Within TM, LaIrGeN (P4/nmm) is found to have a density of states within about 0.2 eV of the Fermi level of 0.353 states/eV per atom.

orthorhombic IrMo4Pt3 (Amm2, no. 38) was studied in DFT (r2SCAN), where its density of states within about 0.2 eV of the Fermi level equals 0.545 states/eV per atom.

rhombohedral AgAl4 (R-3m, no. 166) (-2.4% uniaxial strain parallel to [1-100]) was studied in hybrid DFT (HSE06), where its density of states within about 0.2 eV of the Fermi level equals 0.256 states/eV per atom, its energy relative to the unstrained cell equals 4.258 meV/atom and its uniaxial stress, positive in tension equals -3.166 GPa.

Within rMS-RPBEl, GeSe2 (I4/mcm) (on the lattice of PbSe2) is found to have a density of states within about 0.2 eV of the Fermi level of 0.084 states/eV per atom.

rhombohedral Al2In3N4Sb (R3m, no. 160) was studied in optB88-vdW, where its density of states within about 0.2 eV of the Fermi level equals 0.134 states/eV per atom.

Within DFT-PBEsol, hexagonal Co4CuPd (P-6, no. 174) (-0.8% uniaxial strain parallel to [11-20]) is found to have a density of states within about 0.2 eV of the Fermi level of 0.914 states/eV per atom, a spin polarisation near the Fermi level of -68.68 %, a largest spin moment on one atom of 1.764 μB, an energy relative to the unstrained cell of 0.499 meV/atom and a uniaxial stress, positive in tension of -1.781 GPa.

Within DFT-PBEsol, tetragonal Fe2PbSi (P4/mmm, no. 123) is found to have a density of states within about 0.2 eV of the Fermi level of 0.786 states/eV per atom, a mean Fermi velocity of 3.133 10⁵ m/s, a spin polarisation near the Fermi level of -43.72 % and a largest spin moment on one atom of 1.740 μB.

Within r2SCAN+rVV10, tetragonal AgNi2Ta (P4/mmm, no. 123) (at the lattice parameters of VNi2Ag) is found to have a density of states within about 0.2 eV of the Fermi level of 0.643 states/eV per atom.

Within DFT-PBEsol, WC-type tungsten mononitride is found to have a density of states within about 0.2 eV of the Fermi level of 0.507 states/eV per atom, a mean Fermi velocity of 7.192 10⁵ m/s and an energy relative to the P63mc structure of 109.9 meV/atom.

A (100)-oriented surface of tetragonal Al2InZr (I-4m2, no. 119) (d_slab = 6.0 Å) was studied in hybrid DFT (HSE06) (remark: doubtful), where its density of states within about 0.2 eV of the Fermi level equals 0.461 states/eV per atom.

tetragonal N4WZr4 (I4/m, no. 87) was studied in vdW-DF-cx, where its density of states within about 0.2 eV of the Fermi level equals 0.210 states/eV per atom.

Within DFT (r2SCAN), tetragonal AlPt2Ti (P4/mmm, no. 123) (-3% biaxial strain in (001), no Poisson relaxation) is found to have a density of states within about 0.2 eV of the Fermi level of 0.507 states/eV per atom, a mean Fermi velocity of 4.452 10⁵ m/s, an energy relative to the unstrained cell of 38.62 meV/atom and a mean in-plane stress, positive in tension of -15.25 GPa.

trigonal LaSn2SrZn2 (P-3m1, no. 164) was studied in hybrid DFT (HSE06), where its density of states within about 0.2 eV of the Fermi level equals 0.307 states/eV per atom.

monoclinic Ag3Bi2 (C2/m, no. 12) (at the lattice parameters of Ag3In2) was studied in WC, where its density of states within about 0.2 eV of the Fermi level equals 0.386 states/eV per atom.

orthorhombic Ag3Fe4Pt2 (Imm2, no. 44) (at the lattice parameters of Fe4Ni3Pt2) was studied in DFT-PBEsol, where its density of states within about 0.2 eV of the Fermi level equals 0.778 states/eV per atom, its spin polarisation near the Fermi level equals -25.10 % and its largest spin moment on one atom equals 2.384 μB.

tetragonal Cu6PdRh (P4/mmm, no. 123) was studied in DFT (LDA) (remark: doubtful), where its density of states within about 0.2 eV of the Fermi level equals 0.697 states/eV per atom.